crystal	symmetry	system	measured	method	remark	result
AuGaS2	#9	-	-	r²SCAN	-	bulk elastic modulus 32 GPa
HfRuRhGa	#216	ε_biax = +1.5% in the (001) plane	-	HSE	-	lowest optical phonon frequency at Γ (imaginary shown as negative) 167.0 cm-1
Ba2InO3Cl	P4/nmm	-	-	GW (G0W0@PBEsol)	-	calculated Eg 3.32 eV
aurivilliusite (Hg2OI)	-	-	-	r²SCAN+rVV10	-	band gap pressure coefficient -14.7 meV/GPa; calculated slope of Eg versus the natural logarithm of volume 0.50 eV; calculated direct-gap volume deformation potential aV 0.00 eV; bulk modulus B 34.3 GPa
Sn5SSe3Te	#160	at the lattice parameters of Pb5SSe3Te	-	HSE	-	calculated Eg (direct) 0.500 eV
Ga0.5Si0.5O1.07N0.46 on top of 4H-SiC	-	-	-	r²SCAN with hybrid band edges	a learned potential made the glass	valence band offset Ev(semiconductor) − Ev(insulator) 1.409 eV
BaSi6/Si(001) Schottky contact	-	-	-	r²SCAN with HSE06 band edges	-	n-type barrier height 0.581 eV; p-type barrier height 0.538 eV
Ac2BeO4	P21/c	(10-1) surface	-	r²SCAN	-	surface formation energy 0.90 J/m^2
LaAu2InGe	#129	-	-	r²SCAN	-	Im ε_inter at ħω = 0.5 eV 35; Im ε_inter at ħω = 0.75 eV 35; Im ε_inter at ħω = 1 eV 21; Im ε_inter at ħω = 1.25 eV 15; Im ε_inter at ħω = 1.5 eV 16; Im ε_inter at ħω = 2 eV 18
La4Sb2AsN2	#12	-	-	r²SCAN+rVV10	-	ρ × λ (worst axis) 190 ×10⁻¹⁶ Ω m²
amorphous Si62Al31B7 oxide	-	-	-	r²SCAN+rVV10	a learned potential made the glass	isochoric specific heat capacity from harmonic phonons at 100 K 0.268 kJ/(kg K); isochoric specific heat capacity from harmonic phonons at 150 K 0.422 kJ/(kg K); isochoric specific heat capacity from harmonic phonons at 200 K 0.554 kJ/(kg K); isochoric specific heat capacity from harmonic phonons at 250 K 0.665 kJ/(kg K); isochoric specific heat capacity from harmonic phonons at 300 K 0.758 kJ/(kg K); isochoric specific heat capacity from harmonic phonons at 400 K 0.899 kJ/(kg K)
zircon (ZrSiO4)	-	-	density = 4.7 g/cm³ (zircon, mineral)	r²SCAN	-	D_calc 4.63 g/cm^3; E_compound − E_competing phases -40 meV per atom; cohesive energy (E_coh) 7.04 eV/atom
La3SnN2	#59	-	-	r²SCAN+rVV10	-	C_abs/V of a small sphere in water (400–700 nm) 13 μm²/μm³; C_abs/V of a small sphere in water (700–1350 nm) 6.0 μm²/μm³
Sr2Ir4ZnSb3	#115	-	-	r²SCAN	-	Re(ε) at 633 nm -0.92; ε2 at 633 nm 18
LaPdScSe3	#11	p-type carriers	-	r²SCAN+SOC	The undoped crystal's own electrons and holes change the coefficient by 10 μV/K or more up to 10²⁰ per cm³ at 300 K, up to 10²⁰ at 600 K and up to 10²⁰ at 900 K, and the second set's often at heavier doping and lower temperature too. Those values, of which some even have their sign reversed, hang on the overlap, and on giving electrons and holes the same relaxation time. r2SCAN can close a real gap. HSE06 gives these bands a gap of 0.21 eV	Seebeck coefficient at 600 K and a carrier concentration of 1e+18 cm⁻³ -32 μV K⁻¹; Seebeck coefficient at 600 K and a carrier concentration of 1e+19 cm⁻³ -25 μV K⁻¹; Seebeck coefficient at 600 K and a carrier concentration of 1e+20 cm⁻³ 41 μV K⁻¹; Seebeck coefficient at 600 K and a carrier concentration of 1e+21 cm⁻³ 27 μV K⁻¹
SmIr2Si2	I4/mmm	-	-	r²SCAN	-	CIELAB lightness 73; CIELAB a* 4; b* (CIELAB color) 2; CIELAB chroma 5